Calculated properties

PET-MAD-S 1.6 (machine-learned potential) gives InGa2AlP4 (R3m) a volume of the unit cell (hexagonal axes) of 519.5 Å³ and a number of formula units Z of 3.